First-principles data

Bi2MgO2F4 [P2_1/c, #14] (wavelength: 248, thickness: 2000, diameter: 80, bias: 5, gap: HSE06, bands: semilocal) was studied in a photodiode's simulation (drift-diffusion, with HSE06's gap and AMSET on r²SCAN's bands), where its bandwidth (BW) as a photodiode equals 0.76 GHz, its quantum efficiency η at λ = 248 nm equals 99 %, its η × f_3dB equals 0.75 GHz and its saturation current density J_sat equals 256.0 A/cm².